At the r²SCAN level, BiAg2Ca8 in C2/m shows a CIELAB lightness of 79, an a* value of 5, a b* coordinate in CIELAB colour space of 8 and a C* value in CIELAB color space of 10. According to r²SCAN, Al10Ca7 in R-3m has a CIELAB lightness of 80, an a* value of -1, a b* coordinate in CIELAB colour space of 1 and a C* value in CIELAB color space of 2. At the r²SCAN level, SnPt3Ca2 in R-3m shows a CIELAB lightness of 84, an a* value of 1, a b* coordinate in CIELAB colour space of 5 and a C* value in CIELAB color space of 5. According to r²SCAN, IrRh5 in P4/mmm has a CIELAB lightness of 92, an a* value of -1, a b* coordinate in CIELAB colour space of 3 and a C* value in CIELAB color space of 3. According to r²SCAN, Ir2NiScB in P4/mmm has a CIELAB lightness of 78, an a* value of 0.00, a b* coordinate in CIELAB colour space of 4 and a C* value in CIELAB color space of 4. At the r²SCAN level, Au3Cu4 in Immm shows a CIELAB lightness of 84, an a* value of 0.00, a b* coordinate in CIELAB colour space of 9 and a C* value in CIELAB color space of 9. At the r²SCAN level, Zr6AlSn in P4/mmm shows a CIELAB lightness of 79, an a* value of -1, a b* coordinate in CIELAB colour space of -1 and a C* value in CIELAB color space of 1. At the r²SCAN level, Sc3Ru3GeSi2 in P-62m shows a CIELAB lightness of 75, an a* value of 5, a b* coordinate in CIELAB colour space of -1 and a C* value in CIELAB color space of 5. According to r²SCAN, AlZnGd in P6_3/mmc has a CIELAB lightness of 75, an a* value of -1, a b* coordinate in CIELAB colour space of 6 and a C* value in CIELAB color space of 6. According to r²SCAN, Nb3Ta8 in C2/m has a CIELAB lightness of 71, an a* value of 7, a b* coordinate in CIELAB colour space of -4 and a C* value in CIELAB color space of 8. According to r²SCAN, RuNbTi2 in P4/mmm has a CIELAB lightness of 80, an a* value of -1, a b* coordinate in CIELAB colour space of -3 and a C* value in CIELAB color space of 3. According to r²SCAN, LaPdCu4 in P-6m2 has a CIELAB lightness of 77, an a* value of 2 and a C* value in CIELAB color space of 3. At the r²SCAN+rVV10 level, La3Se4 in I-43d shows a CIELAB lightness of 54, an a* value of 1, a b* coordinate in CIELAB colour space of -11 and a C* value in CIELAB color space of 11. At the r²SCAN level, RhFe3Nb2 in P6_3/mmc shows a CIELAB lightness of 82, an a* value of 1, a b* coordinate in CIELAB colour space of 2 and a C* value in CIELAB color space of 2. At the r²SCAN level, V3Mn2Al3 in Immm shows a CIELAB lightness of 76, an a* value of -1, a b* coordinate in CIELAB colour space of 0.00 and a C* value in CIELAB color space of 1. According to r²SCAN, Pd2RuSc3Ge3 in Amm2 has a CIELAB lightness of 74, an a* value of 2, a b* coordinate in CIELAB colour space of 1 and a C* value in CIELAB color space of 2. At the r²SCAN level, AgMgSc4 in P4/mmm shows a CIELAB lightness of 80, an a* value of -4, a b* coordinate in CIELAB colour space of 6 and a C* value in CIELAB color space of 7. According to r²SCAN, NiFe in P6_3/mmc has a CIELAB lightness of 81, an a* value of 0.00, a b* coordinate in CIELAB colour space of -1 and a C* value in CIELAB color space of 1. According to r²SCAN, ZnPdRh2O6 in Cmmm has a CIELAB lightness of 62, an a* value of -6, a b* coordinate in CIELAB colour space of -4 and a C* value in CIELAB color space of 7. At the r²SCAN level, SrRhAgP in P4/nmm shows a CIELAB lightness of 72, an a* value of 1, a b* coordinate in CIELAB colour space of 6 and a C* value in CIELAB color space of 6. According to r²SCAN, AlZn5Zr6 in Immm has a CIELAB lightness of 81, an a* value of -2, a b* coordinate in CIELAB colour space of 2 and a C* value in CIELAB color space of 3.